Calculated properties

| Crystal | Symmetry | Method | Result |
|---|---|---|---|
| Sr2MgNi2 | Immm | r2SCAN meta-GGA | strontium 4d density of states at the Fermi energy per eV per strontium atom 0.43; nickel 3d density of states at the Fermi energy per eV per nickel atom 0.47 |
| monoclinic PuRb$_2$Se$_4$Tl | #10 | r²SCAN+rVV10 | thallium 6s density of states at the Fermi energy per eV per thallium atom 0.39; thallium 6p density of states at the Fermi energy per eV per thallium atom 0.017; plutonium 6d density of states at the Fermi energy per eV per plutonium atom 0.14; plutonium 5f density of states at the Fermi energy per eV per plutonium atom 1.03; selenium 4p density of states at the Fermi energy per eV per selenium atom 0.17 |
| monoclinic La$_3$Rh$_4$Si$_2$ | #12 | r2SCAN meta-GGA | lanthanum 5d density of states at the Fermi energy per eV per lanthanum atom 0.52; lanthanum 4f density of states at the Fermi energy per eV per lanthanum atom 0.061; rhodium 4d density of states at the Fermi energy per eV per rhodium atom 0.33; silicon 3p density of states at the Fermi energy per eV per silicon atom 0.32 |
| tetragonal ordered YPt$_2$Sn$_{0.5}$Si$_{1.5}$ | #115 | r2SCAN meta-GGA | yttrium 4d density of states at the Fermi energy per eV per yttrium atom 0.74; platinum 5d density of states at the Fermi energy per eV per platinum atom 0.37; tin 5s density of states at the Fermi energy per eV per tin atom 0.091; tin 5p density of states at the Fermi energy per eV per tin atom 0.23; silicon 3p density of states at the Fermi energy per eV per silicon atom 0.38 |
| HfVCr | Imma | r2SCAN meta-GGA | hafnium 5d density of states at the Fermi energy per eV per hafnium atom 1.25; vanadium 3d density of states at the Fermi energy per eV per vanadium atom 1.46; chromium 3d density of states at the Fermi energy per eV per chromium atom 0.98 |
| monoclinic NiPd$_8$V$_2$ | #12 | r2SCAN meta-GGA | vanadium 3d density of states at the Fermi energy per eV per vanadium atom 1.24; nickel 3d density of states at the Fermi energy per eV per nickel atom 0.82; palladium 4d density of states at the Fermi energy per eV per palladium atom 0.36 |
| Hf2Te3 | C2/m | r²SCAN+rVV10 | hafnium 5d density of states at the Fermi energy per eV per hafnium atom 0.77; tellurium 5s density of states at the Fermi energy per eV per tellurium atom 0.008; tellurium 5p density of states at the Fermi energy per eV per tellurium atom 0.090 |
| Na2In3Ge | Cm | r2SCAN meta-GGA | indium 5s density of states at the Fermi energy per eV per indium atom 0.038; indium 5p density of states at the Fermi energy per eV per indium atom 0.33; germanium 4s density of states at the Fermi energy per eV per germanium atom 0.021; germanium 4p density of states at the Fermi energy per eV per germanium atom 0.32 |
| rhombohedral Ba$_2$FeIr$_3$O$_{12}$ | #166 | r2SCAN meta-GGA | barium 5d density of states at the Fermi energy per eV per barium atom 0.037; iron 3d density of states at the Fermi energy per eV per iron atom 0.092; iridium 5d density of states at the Fermi energy per eV per iridium atom 0.63; oxygen 2p density of states at the Fermi energy per eV per oxygen atom 0.16 |
| orthorhombic LaPtY$_2$ | #62 | r2SCAN meta-GGA | lanthanum 5d density of states at the Fermi energy per eV per lanthanum atom 0.93; lanthanum 4f density of states at the Fermi energy per eV per lanthanum atom 0.091; yttrium 4d density of states at the Fermi energy per eV per yttrium atom 0.76; platinum 5d density of states at the Fermi energy per eV per platinum atom 0.11 |
| orthorhombic Ag$_5$Pd$_6$Sb | #71 | r2SCAN meta-GGA | palladium 4d density of states at the Fermi energy per eV per palladium atom 0.21; silver 4d density of states at the Fermi energy per eV per silver atom 0.053; antimony 5s density of states at the Fermi energy per eV per antimony atom 0.074; antimony 5p density of states at the Fermi energy per eV per antimony atom 0.47 |
| cubic IrMoNbTi | #216 | r2SCAN meta-GGA | titanium 3d density of states at the Fermi energy per eV per titanium atom 0.25; niobium 4d density of states at the Fermi energy per eV per niobium atom 0.27; molybdenum 4d density of states at the Fermi energy per eV per molybdenum atom 0.28; iridium 5d density of states at the Fermi energy per eV per iridium atom 0.11 |